Compound & Symmetry & Method & Result \\
\hline
tetragonal Hf$_3$FeCo$_2$N & P4mm & DFT-r2SCAN & unit cell volume (7 atoms) 99.89 Å³; volume per atom 14.27 Å³ \\
tetragonal In$_2$GeTe & I$\bar{4}$2d & DFT-HSE06 & unit cell volume (Z = 4) 524.9 Å³ \\
orthorhombic GaB$_7$N$_4$As$_4$ & Pmm2 & GFN1-xTB (tight binding) & unit cell volume 203.3 Å³; number of formula units Z 1 \\
Hg2SeTe & R3m & r2SCAN+rVV10 & unit cell volume (hexagonal axes) 382.2 Å³; number of formula units Z 3 \\
cubic CaGeO$_3$ perovskite & - & DFT-r2SCAN & unit cell volume 52.01 Å³; number of atoms in the cell 5; volume per atom 10.40 Å³ \\
Cd2SiO4 & Fddd & revTPSS & unit cell volume (Z = 8) 706.2 Å³; volume per atom 12.61 Å³ \\
Li4WO5 & I4/m & DFT-r2SCAN & unit cell volume 174.2 Å³; number of formula units Z 2 \\
cubic YTlNi$_6$O$_8$ & Pm$\bar{3}$ & PBE+U & unit cell volume 183.0 Å³; number of atoms in the cell 16 \\
TaRhCu3Ni & R3m & r2SCAN+rVV10 & unit cell volume (hexagonal axes) 220.9 Å³; number of atoms in the cell 18 \\
ZrRh2Be & Fm-3m & DFT-r2SCAN & unit cell volume 230.6 Å³; number of formula units Z 4; volume per atom 14.41 Å³ \\
orthorhombic LaZn$_{10}$Al$_2$ & Fmmm & DFT-r2SCAN & unit cell volume 836.7 Å³; number of atoms in the cell 52; volume per atom 16.09 Å³ \\
tetragonal Mg$_2$ZnBN$_3$ & I4/mmm & DFT-PBEsol & unit cell volume 292.6 Å³; number of formula units Z 4; volume per atom 10.45 Å³ \\
tetragonal MnFeNi & I4mm & MEAM (force field) & unit cell volume 70.64 Å³; number of formula units Z 2 \\
rhombohedral CClN & R3m & PET-MAD-S 1.6+D3(BJ) (machine-learned potential) & unit cell volume (hexagonal axes, 9 atoms) 177.3 Å³ \\
rock-salt AgCl & - & DFT-r2SCAN & unit cell volume 170.2 Å³; number of atoms in the cell 8 \\
tetragonal Ga$_3$P$_2$As & I$\bar{4}$m2 & DFT-PBEsol & unit cell volume (12 atoms) 251.1 Å³ \\